Task: estimate the DFT-LDA result for Re2SSeTe2 (R3m, #160) (remark: doubtful: it relaxed to a cell whose proportions differ from the given one's by over 8%).
Answer: magnetic moment 0.00 μB/formula unit

Task: estimate the r2SCAN meta-GGA result for Ag6Mn2O7 (P2/c) (remark: another spin order may be lower).
Answer: magnetic moment 6.0 μB/formula unit